When BaHf2N3 (Cmcm) is calculated with r²SCAN, the unit cell volume (24 atoms) is 393.1 Å³. We ran PBEsol+D4 on NaBrCl2 (P63/mmc) and found that its unit cell volume (Z = 2) is 232.2 Å³.